monoclinic PtSn2S4Se2 in C2/m, ε_biax = +1% in the (100) plane / r2SCAN+D3(BJ) / lowest zone-center optical phonon frequency (negative if imaginary): 56.62 cm-1
γ-H4NBr in P4/nmm / HSE06+D3 / lowest zone-center optical phonon frequency (negative if imaginary): 73.97 cm-1